Simulation summary

r2SCAN+rVV10 predicts that Ba2RhZn (R3m) has a μ_0M_s of 0.049 T and a spin polarization of the density of states at the Fermi level of -10 %.
r²SCAN predicts that KN2 (C2/m) has a formation energy per atom of -0.21 eV per atom.
PET-MAD-S 1.6 (machine-learned potential) predicts that AuCuRh8 (P4/m) has a transverse elastic wave velocity in the polycrystal of 2.849 km s⁻¹ and a θ_D from the mean sound velocity of 393.7 K.
HSE06 predicts that Na2MnSiO4 (Pc) has a computed minimum direct band gap of 4.05 eV.
r2SCAN shifted to the HSE06 gap gives HoN4Tm2Y (P2/m) a long-wavelength limit of the optical refractive index n_∞ of 2.95, an electronic dielectric constant of 8.70, a RI at 589 nm of 3.01, a long-wavelength refractive-index anisotropy of 0.003, a birefringence at 589 nm of 0.008 and an E_onset (direct absorption, α = 1/μm) of 1.40 eV.
r2SCAN+rVV10 gives ErK2SbTe4 (P2/m) a formation energy per atom of -1.12 eV per atom.
r²SCAN predicts that hexagonal GePd2 has a plasma energy ħω_p along a of 4.5 eV and a c-axis plasma frequency of 5.5 eV.
SevenNet-l3i5 (machine-learned potential) gives Nb3Ta8 (C2/m) (-1% biaxial strain in the (001) plane) an E_strain of 1.135 meV per atom and a half-trace of the in-plane stress tensor (compression negative) of -1.032 GPa.
r2SCAN+U gives Li5O5Pu (C2/m) a magnitude of the Pu spin magnetic moment with spin-orbit coupling of 2.52 μ_B.
r2SCAN+SOC gives BaCa2O3 (P-3m1) a valence-band Δ_SO of 0.060 eV, a spin splitting of the valence band of 0.00 meV, a spin-splitting parameter α of the valence band of 0.00 eV Å, a SOC-induced conduction-band spin splitting of 0.00 meV and a k-linear conduction-band spin-splitting coefficient of 0.00 eV Å.
rVV10 predicts that orthorhombic GeS (Pnma) (-1.6% uniaxial strain along [001]) has a frequency of the lowest Γ-point optical mode (negative values denote imaginary frequencies) of 39.37 cm^-1.
r²SCAN predicts that AgCZr3 (Cmcm) has a Zr-4d N(E_F) per eV per Zr atom of 0.81, an Ag-4d N(E_F) per eV per Ag atom of 0.082 and a C-2p N(E_F) per eV per C atom of 0.082.